First-principles data

tetragonal zirconium niobium gold germanide (ZrNbAu2Ge4) (P4mm)
functional: r²SCAN
magnitude of C_Q(Nb): 21.5 MHz
highest Nb NQR frequency: 3.58 MHz